Calculated properties

With r2SCAN, we obtain for a (110) slab of NbRu4Ti3 in P4/mmm (6.5 Å thick film) a mean nearest-neighbour distance of 2.612 Å, a slab thickness between the outermost nuclei of 4.608 Å and a separation of the closest pair of atoms of 2.539 Å.
With HSE06, we obtain for a (100) slab of B2NP in Pmn21 (7.2 Å thick film) a mean nearest-neighbour distance of 1.610 Å, a slab thickness between the outermost nuclei of 6.439 Å and a separation of the closest pair of atoms of 1.432 Å.
Calculations on B8 MgTe ([1-100]–[11-20] shear strain: +3%) with r2SCAN yield a mean nearest-neighbour distance of 2.951 Å, a minimum distance from Mg to its nearest neighbors of 2.951 Å and a maximum first-shell Mg–neighbour separation r_max of 2.999 Å.
Calculations on a (001) slab of AuCa4Pt in C2/c (8.2 Å thick film) with r2SCAN yield a mean nearest-neighbour distance of 2.880 Å, a slab thickness between the outermost nuclei of 6.394 Å and a separation of the closest pair of atoms of 2.753 Å.
Calculations on a (110) slab of Mn5NbV4 in P4/mmm (4.1 Å thick film) with r2SCAN (remark: doubtful) yield a mean nearest-neighbour distance of 2.510 Å, a slab thickness between the outermost nuclei of 2.624 Å and a separation of the closest pair of atoms of 2.495 Å.
With HSE06, we obtain for a (010) slab of BC2CsF8 in P21/m (11.3 Å thick film) a mean nearest-neighbour distance of 1.510 Å, a slab thickness between the outermost nuclei of 10.38 Å and a separation of the closest pair of atoms of 1.349 Å.
Calculations on Sn4S3Te in Amm2 (on the lattice of Pb4S3Te) with r2SCAN yield a mean nearest-neighbour distance of 2.819 Å and a mean distance between the tin site and the 6 closest atoms of 3.089 Å.
Calculations on Ag5Lu4Zr in P4/mmm ([001]–[110] shear strain: +3.6%) with r2SCAN yield a mean nearest-neighbour distance of 2.984 Å, a minimum distance from Zr to its nearest neighbors of 2.943 Å and a maximum first-shell Zr–neighbour separation r_max of 3.063 Å.